Calculated properties

Compound, Symmetry, System, Method, Remark, Calculated energy gap of the cell's light-absorbing material [eV]
orthorhombic Ba3MoN4, Pbca, "light: 405, lifetime: 1, gap: HSE06, bands: semilocal, electron mobility: 2, hole mobility: 2", "HSE06, with r2SCAN's spin-orbit correction", with an input set by hand, 2.80
tetragonal ordered ZnSn0.5Si0.5P2, I-4, -, "HSE06, with r2SCAN's spin-orbit correction", -, 2.01
tetragonal Ag2CdGeTe4, I-4, "light: sun, lifetime: 1, gap: HSE06, bands: hse06", "HSE06, with r2SCAN's spin-orbit correction", -, 0.60